Calculated properties

β-FeB by r2SCAN, quasi-harmonic to first order, at constant pressure, with the electrons' part, if any → C$_p$(300 K) from r2SCAN 36.8 J/(mol K) [experimental value: heat capacity = 50.21 J/(mol K) (298.15 K)]
Y7ZrW4N16 (P-1) by r2SCAN, quasi-harmonic to first order, at constant pressure, with the electrons' part, if any → C$_p$(300 K) from r2SCAN 532 J/(mol K)